Calculated properties

r²SCAN+rVV10 gives CuKTe [P63/mmc] (at a temperature of 300 K) a phonon thermal conductivity along the a axis of 4.0 W m-1 K-1, a κL,b of 4.0 W m-1 K-1 and a κph ∥ c of 1.3 W m-1 K-1. DFT-r2SCAN gives Ag2C2O6Zn [R-3] (at a temperature of 300 K) a phonon thermal conductivity along the a axis of 1.4 W m-1 K-1, a κL,b of 1.4 W m-1 K-1 and a κph ∥ c of 0.96 W m-1 K-1. r²SCAN+rVV10 predicts that GeInSe3 [P-31m] (at a temperature of 600 K) has a lattice thermal conductivity of 1.7 W m-1 K-1, a κ_lat without phonon-isotope scattering of 1.7 W m-1 K-1, a lattice thermal conductivity κL for 100 nm grains of 1.3 W m-1 K-1, a lattice thermal diffusivity of 1.1 mm²/s, a volumetric heat capacity at constant volume of 1.60 MJ/(m³ K) and a heat-capacity-weighted anharmonic linewidth (% of frequency) of 4.3. DFT-r2SCAN predicts that La4N2S3 [Pnnm] (at 300 K) has a lattice thermal conductivity of 3.5 W m-1 K-1, a κ_lat without phonon-isotope scattering of 3.5 W m-1 K-1, a lattice thermal conductivity κL for 100 nm grains of 2.6 W m-1 K-1, a lattice thermal diffusivity of 2.3 mm²/s, a volumetric heat capacity at constant volume of 1.56 MJ/(m³ K) and a heat-capacity-weighted anharmonic linewidth (% of frequency) of 2.1. DFT-r2SCAN predicts that Gd3Y13O24 [C2] (at 600 K) has a phonon thermal conductivity along the a axis of 5.0 W m-1 K-1, a κL,b of 4.9 W m-1 K-1 and a κph ∥ c of 5.0 W m-1 K-1. DFT-r2SCAN gives AlFe4Si2V [R-3m] (at a temperature of 300 K) a phonon thermal conductivity along the a axis of 54 W m-1 K-1, a κL,b of 54 W m-1 K-1 and a κph ∥ c of 49 W m-1 K-1. DFT-r2SCAN gives wolframite InTaO4 [P2/c] (at 300 K) a lattice thermal conductivity of 13 W m-1 K-1, a κ_lat without phonon-isotope scattering of 13 W m-1 K-1, a lattice thermal conductivity κL for 100 nm grains of 7.7 W m-1 K-1, a lattice thermal diffusivity of 4.9 mm²/s, a volumetric heat capacity at constant volume of 2.60 MJ/(m³ K) and a heat-capacity-weighted anharmonic linewidth (% of frequency) of 1.4. DFT-r2SCAN predicts that half-Heusler IrSbTi (at a temperature of 600 K) has a lattice thermal conductivity of 10 W m-1 K-1, a κ_lat without phonon-isotope scattering of 11 W m-1 K-1, a lattice thermal conductivity κL for 100 nm grains of 6.3 W m-1 K-1, a lattice thermal diffusivity of 4.9 mm²/s, a volumetric heat capacity at constant volume of 2.11 MJ/(m³ K) and a heat-capacity-weighted anharmonic linewidth (% of frequency) of 0.97. DFT-r2SCAN gives Ca2BiAlO6 [P21/c] (at 300 K) a lattice thermal conductivity of 4.6 W m-1 K-1, a κ_lat without phonon-isotope scattering of 4.6 W m-1 K-1, a lattice thermal conductivity κL for 100 nm grains of 3.3 W m-1 K-1, a lattice thermal diffusivity of 1.6 mm²/s, a volumetric heat capacity at constant volume of 2.77 MJ/(m³ K) and a heat-capacity-weighted anharmonic linewidth (% of frequency) of 2.2. DFT-r2SCAN predicts that AlAsO6Zn2 [C2/c] (at a temperature of 600 K) has a phonon thermal conductivity along the a axis of 4.3 W m-1 K-1, a κL,b of 5.2 W m-1 K-1 and a κph ∥ c of 6.4 W m-1 K-1. r²SCAN+rVV10 predicts that PbZrO3 [R-3] (at 600 K) has a phonon thermal conductivity along the a axis of 3.4 W m-1 K-1 and a κL,b of 3.4 W m-1 K-1. DFT-r2SCAN gives O9P2Ti2 [C2/m] (at a temperature of 600 K) a phonon thermal conductivity along the a axis of 2.4 W m-1 K-1, a κL,b of 4.1 W m-1 K-1 and a κph ∥ c of 1.9 W m-1 K-1. DFT-r2SCAN predicts that BiIn2O6Sc [R3] (at a temperature of 600 K) has a lattice thermal conductivity of 2.4 W m-1 K-1, a κ_lat without phonon-isotope scattering of 2.4 W m-1 K-1, a lattice thermal conductivity κL for 100 nm grains of 1.9 W m-1 K-1, a lattice thermal diffusivity of 0.81 mm²/s, a volumetric heat capacity at constant volume of 2.95 MJ/(m³ K) and a heat-capacity-weighted anharmonic linewidth (% of frequency) of 7.1. DFT-r2SCAN gives CuLa2S5Ti [Cmc21] (at a temperature of 600 K) a phonon thermal conductivity along the a axis of 2.0 W m-1 K-1, a κL,b of 1.1 W m-1 K-1 and a κph ∥ c of 1.3 W m-1 K-1. r²SCAN+U gives CoRhAsO6 [P-31c] (at 300 K) a lattice thermal conductivity of 15 W m-1 K-1, a κ_lat without phonon-isotope scattering of 15 W m-1 K-1, a lattice thermal conductivity κL for 100 nm grains of 8.9 W m-1 K-1, a lattice thermal diffusivity of 5.1 mm²/s, a volumetric heat capacity at constant volume of 2.93 MJ/(m³ K) and a heat-capacity-weighted anharmonic linewidth (% of frequency) of 1.1. DFT-r2SCAN predicts that Sc2Te [Pnma] (at a temperature of 300 K) (remark: metallic, and in good metals electrons carry most of the heat; the lattice part leaves out scattering by electrons, so may be too high) has a phonon thermal conductivity along the a axis of 1.5 W m-1 K-1, a κL,b of 2.8 W m-1 K-1 and a κph ∥ c of 2.2 W m-1 K-1. r²SCAN+rVV10 predicts that SiTe4Zn2 [I-42m] (at a temperature of 300 K) has a lattice thermal conductivity of 5.4 W m-1 K-1, a κ_lat without phonon-isotope scattering of 5.5 W m-1 K-1, a lattice thermal conductivity κL for 100 nm grains of 2.8 W m-1 K-1, a lattice thermal diffusivity of 4.1 mm²/s, a volumetric heat capacity at constant volume of 1.31 MJ/(m³ K) and a heat-capacity-weighted anharmonic linewidth (% of frequency) of 0.96. r²SCAN+U predicts that CoB4O7 [Cmcm] (at 600 K) has a phonon thermal conductivity along the a axis of 9.5 W m-1 K-1, a κL,b of 9.9 W m-1 K-1 and a κph ∥ c of 11 W m-1 K-1. DFT-r2SCAN gives BBaBiO4 [P21/m] (at a temperature of 300 K) a lattice thermal conductivity of 2.4 W m-1 K-1, a κ_lat without phonon-isotope scattering of 2.5 W m-1 K-1, a lattice thermal conductivity κL for 100 nm grains of 1.9 W m-1 K-1, a lattice thermal diffusivity of 1.2 mm²/s, a volumetric heat capacity at constant volume of 2.01 MJ/(m³ K) and a heat-capacity-weighted anharmonic linewidth (% of frequency) of 2.6. r²SCAN+U predicts that CrLa3Mn3O12Sr [R3] (at a temperature of 600 K) has a phonon thermal conductivity along the a axis of 1.5 W m-1 K-1, a κL,b of 1.5 W m-1 K-1 and a κph ∥ c of 1.6 W m-1 K-1. r²SCAN+rVV10 gives FeNbTe3 [P21/m] (at 300 K) a lattice thermal conductivity of 4.3 W m-1 K-1, a κ_lat without phonon-isotope scattering of 4.4 W m-1 K-1, a lattice thermal conductivity κL for 100 nm grains of 2.8 W m-1 K-1, a lattice thermal diffusivity of 2.9 mm²/s, a volumetric heat capacity at constant volume of 1.48 MJ/(m³ K) and a heat-capacity-weighted anharmonic linewidth (% of frequency) of 1.2. r²SCAN+rVV10 predicts that Ba6Te5S [C2/m] (at 300 K) has a phonon thermal conductivity along the a axis of 3.4 W m-1 K-1, a κL,b of 3.0 W m-1 K-1 and a κph ∥ c of 3.4 W m-1 K-1. DFT-r2SCAN predicts that ordered In0.5Al0.5P [I-42d] (at a temperature of 600 K) has a lattice thermal conductivity of 12 W m-1 K-1, a κ_lat without phonon-isotope scattering of 12 W m-1 K-1, a lattice thermal conductivity κL for 100 nm grains of 4.1 W m-1 K-1, a lattice thermal diffusivity of 7.0 mm²/s, a volumetric heat capacity at constant volume of 1.74 MJ/(m³ K) and a heat-capacity-weighted anharmonic linewidth (% of frequency) of 1.3. DFT-r2SCAN gives Mg4O9V2 [P-3c1] (at a temperature of 600 K) a phonon thermal conductivity along the a axis of 2.7 W m-1 K-1, a κL,b of 2.7 W m-1 K-1 and a κph ∥ c of 2.9 W m-1 K-1. r²SCAN+rVV10 predicts that BiBrMnSe2 [Pnma] (at a temperature of 300 K) has a lattice thermal conductivity of 1.1 W m-1 K-1, a κ_lat without phonon-isotope scattering of 1.1 W m-1 K-1, a lattice thermal conductivity κL for 100 nm grains of 0.87 W m-1 K-1, a lattice thermal diffusivity of 0.68 mm²/s, a volumetric heat capacity at constant volume of 1.58 MJ/(m³ K) and a heat-capacity-weighted anharmonic linewidth (% of frequency) of 3.8. r²SCAN+U gives FeMg2O6Ta [R3] (at a temperature of 600 K) a lattice thermal conductivity of 3.8 W m-1 K-1, a κ_lat without phonon-isotope scattering of 3.8 W m-1 K-1, a lattice thermal conductivity κL for 100 nm grains of 2.8 W m-1 K-1, a lattice thermal diffusivity of 1.0 mm²/s, a volumetric heat capacity at constant volume of 3.61 MJ/(m³ K) and a heat-capacity-weighted anharmonic linewidth (% of frequency) of 3.9. DFT-r2SCAN gives ordered MgSn0.5Si0.5P2 [I-4] (at a temperature of 300 K) a phonon thermal conductivity along the a axis of 17 W m-1 K-1, a κL,b of 17 W m-1 K-1 and a κph ∥ c of 17 W m-1 K-1. r²SCAN+U predicts that CrO4Zr [P2/c] (at a temperature of 300 K) has a lattice thermal conductivity of 9.5 W m-1 K-1, a κ_lat without phonon-isotope scattering of 9.6 W m-1 K-1, a lattice thermal conductivity κL for 100 nm grains of 6.6 W m-1 K-1, a lattice thermal diffusivity of 3.2 mm²/s, a volumetric heat capacity at constant volume of 2.97 MJ/(m³ K) and a heat-capacity-weighted anharmonic linewidth (% of frequency) of 1.9. DFT-r2SCAN gives CuF6Ga [R-3] (at a temperature of 600 K) a phonon thermal conductivity along the a axis of 5.6 W m-1 K-1, a κL,b of 5.6 W m-1 K-1 and a κph ∥ c of 8.1 W m-1 K-1. r²SCAN+U predicts that O8Si2V3 [Pc] (at a temperature of 300 K) has a phonon thermal conductivity along the a axis of 15 W m-1 K-1, a κL,b of 15 W m-1 K-1 and a κph ∥ c of 15 W m-1 K-1. DFT-r2SCAN gives Cu3NbSe3Te [R3m] (at a temperature of 600 K) a lattice thermal conductivity of 2.2 W m-1 K-1, a κ_lat without phonon-isotope scattering of 2.2 W m-1 K-1, a lattice thermal conductivity κL for 100 nm grains of 1.5 W m-1 K-1, a lattice thermal diffusivity of 1.3 mm²/s, a volumetric heat capacity at constant volume of 1.73 MJ/(m³ K) and a heat-capacity-weighted anharmonic linewidth (% of frequency) of 4.2. DFT-r2SCAN gives Cr5CuSe8 [F-43m] (at a temperature of 600 K) (remark: metallic, and in good metals electrons carry most of the heat; the lattice part leaves out scattering by electrons, so may be too high) a lattice thermal conductivity of 2.4 W m-1 K-1, a κ_lat without phonon-isotope scattering of 2.4 W m-1 K-1, a lattice thermal conductivity κL for 100 nm grains of 1.8 W m-1 K-1, a lattice thermal diffusivity of 1.2 mm²/s, a volumetric heat capacity at constant volume of 1.98 MJ/(m³ K) and a heat-capacity-weighted anharmonic linewidth (% of frequency) of 2.6.